PBEsol run on rhombohedral WPd2Au [R-3m, #166] finished: volume = 15.4 A^3/atom
PBEsol+DMFT run on Ca2AlCrF10 [P-1] finished: largest long-lived d-shell local moment in the paramagnetic state = 2.934 Bohr magnetons, instantaneous d-shell moment (maximum over sites) = 3.015 Bohr magnetons
HSE06 with r2SCAN's spin-orbit shift run on WSSe on HfSeS finished: calculated band gap E_g of the bottom layer = 1.41 eV, calculated band gap E_g of the top layer = 1.90 eV
r2SCAN run on rhombohedral FeRh4Ge2 [R-3m, #166] finished: bulk elastic modulus = 204 GPa
r2SCAN+rVV10 with HSE06 band edges run on tetragonal Cu2MoSe4 [P-42m, #111], missing copper atom, at the defect's most favorable μ limit finished: formation energy at the VBM for charge state 0 = 1.50 eV, formation energy at the VBM for charge state -1 = 1.64 eV
r2SCAN with HSE06 band edges run on FeSi4P4 [P1], O on P's site, site 1a at 0.76 0.64 0.56 finished: number of singly occupied orbitals in the +1 charge state = 0.00, number of singly occupied orbitals in the 0 charge state = 1, number of singly occupied orbitals in the -1 charge state = 0.00
r2SCAN+rVV10 run on B4 MgSe, (11-20) biaxial strain, ε = -0.75% finished: calculated band gap = 3.33 eV; vs measured: unstrained MgSe (zincblende, F-43m): band gap = 4.0 eV
PET-OMat-S (machine-learned potential) run on Rb2K2ZnP2 [R-3m], +1.2% uniaxial strain along [1-100] finished: volume = 37.4 A^3/atom
HSE06 run on orthorhombic Ta2Pb2CGe3 [Pmm2, #25] finished: DOS within ~0.2 eV of E_F = 0.328 states/eV per atom
HSE06 run on monoclinic InGa2P2Sb [Cm, #8] finished: calculated band gap = 1.18 eV
r2SCAN + SOC run on monoclinic MnNbTe4 [P2/m, #10] finished: μ₀M_spin = 0.29 T
r2SCAN run on YCu2O4 [C2/c], neutral Y vacancy, Y-rich finished: ΔE_f = 12.03 eV